DFT results

NaMoO2 (P6_3/mmc)
functional: r2SCAN+U
enthalpy of formation: -2.0 eV per atom

NaBa4Bi3O12 (Im-3m)
functional: r2SCAN meta-GGA
enthalpy of formation: -2.0 eV per atom

TaMoCN (R3m)
functional: PBEsol+SOC
remark: doubtful: it includes the strain energy of another functional's geometry
enthalpy of formation: -0.5 eV per atom

Li3BiNi2O6 (Fddd)
functional: r2SCAN+U
enthalpy of formation: -1.6 eV per atom

Rb2K2HgAs2 (R-3m)
functional: r2SCAN+rVV10
enthalpy of formation: -0.5 eV per atom

Ti2PtS4Se2 (C2/m)
functional: rVV10
enthalpy of formation: -1.0 eV per atom

MgWRu2 (Fm-3m)
functional: r2SCAN meta-GGA
enthalpy of formation: -0.2 eV per atom

K2ErPuTe4 (P2/m)
functional: r2SCAN+rVV10
enthalpy of formation: -1.5 eV per atom

BaPdO(AsO4) (C2/c)
functional: r2SCAN meta-GGA
enthalpy of formation: -1.7 eV per atom

V3Ni2 (I4/mmm)
functional: vdW-DF
remark: doubtful: it includes the strain energy of another functional's geometry
enthalpy of formation: -0.1 eV per atom

Mg2ZnAs2 (Ibca), no spin
functional: r2SCAN+rVV10
enthalpy of formation: -0.6 eV per atom

Y2TeS2 (P-3m1)
functional: r2SCAN+rVV10
enthalpy of formation: -2.2 eV per atom

MgHf2Au3 (P4/mmm)
functional: HSE06 hybrid DFT
enthalpy of formation: -0.5 eV per atom

BaSrNi2As4 (Amm2)
functional: r2SCAN meta-GGA
enthalpy of formation: -0.8 eV per atom

TiPdCu (I4mm)
functional: HSE06 hybrid DFT
remark: doubtful: it includes the strain energy of another functional's geometry
enthalpy of formation: -0.5 eV per atom

La2RuAgZn (P2_1/m)
functional: r2SCAN meta-GGA
enthalpy of formation: -0.3 eV per atom

InAl4P5 (Imm2)
functional: DFT (PBEsol)
enthalpy of formation: -0.5 eV per atom

Na5Cl4Br (C2/m)
functional: r2SCAN+D3(BJ)
remark: doubtful: it includes the strain energy of another functional's geometry
enthalpy of formation: -2.1 eV per atom

Ba4InBi8 (Pmm2)
functional: r2SCAN+rVV10
enthalpy of formation: -0.7 eV per atom

ScHf4TaGe4 (P4/m)
functional: r2SCAN meta-GGA
enthalpy of formation: -0.7 eV per atom

Ni3Mo2O8(TeO3) (C2/m)
functional: r2SCAN+U
enthalpy of formation: -1.6 eV per atom

CVMo (P-3m1), 2/2 superlattice
functional: r2SCAN meta-GGA
enthalpy of formation: -0.4 eV per atom

SrAg2InGa (Imm2)
functional: r2SCAN meta-GGA
enthalpy of formation: -0.3 eV per atom

VNiRh2 (R-3m)
functional: r2SCAN meta-GGA
enthalpy of formation: -0.3 eV per atom

CsBe4As3 (P4/mmm)
functional: r2SCAN meta-GGA
enthalpy of formation: -0.4 eV per atom

Au4TeSe5 (I4/m)
functional: SevenNet-l3i5 (machine-learned potential)
enthalpy of formation: 0.0 eV per atom

Rh2IrPt (R-3m)
functional: r2SCAN meta-GGA
enthalpy of formation: 0.0 eV per atom

Zr3Rh4Si4 (Immm)
functional: r2SCAN meta-GGA
enthalpy of formation: -1.1 eV per atom

Cs2FBr (R-3m)
functional: SG4
enthalpy of formation: -2.2 eV per atom

Ca6ZrO8 (Fm-3m)
functional: r2SCAN+rVV10
enthalpy of formation: -3.4 eV per atom

La3Cu2In3 (P-62m)
functional: r2SCAN meta-GGA
enthalpy of formation: -0.4 eV per atom

InGa4P2As3 (R3m)
functional: r2SCAN meta-GGA
enthalpy of formation: -0.4 eV per atom